With DFT-HSE06, we obtain for CuAgHf₂ (space group No. 99) a unit cell volume (4 atoms) of 73.48 Å³.
Calculations on AlCuPd₂ (space group No. 123) with DFT-r2SCAN yield a unit cell volume of 54.36 Å³, a number of formula units Z of 1 and a volume per atom of 13.59 Å³.
Calculations on AlCr₂C MAX phase (space group No. 194) with B3LYP yield a unit cell volume (8 atoms) of 93.84 Å³.
Calculations on CeBr₂Cl (space group No. 11) with r²SCAN+U yield a unit cell volume of 236.0 Å³ and a number of formula units Z of 2.
Calculations on BiZnCsAs (space group No. 139) with r²SCAN+rVV10 yield a unit cell volume (16 atoms) of 519.8 Å³ and a volume per atom of 32.49 Å³.
Calculations on RbAsN2 (space group Cmce) with DFT-r2SCAN yield a unit cell volume (Z = 8) of 558.7 Å³.
Calculations on AlMo (space group No. 123) with rMS-RPBEl yield a unit cell volume (2 atoms) of 30.57 Å³.
Calculations on cubic TiSrO₃ with PBEsol+U yield a unit cell volume of 59.41 Å³, a number of formula units Z of 1 and a volume per atom of 11.88 Å³.